Simulation summary

AuTaF6 (space group P42/mcm) | PBEsol | formation energy per atom: -2.4 eV atom⁻¹
Ir2 Ti3 V1 (space group P-3m1, No. 164) | r²SCAN | formation energy per atom: -0.8 eV atom⁻¹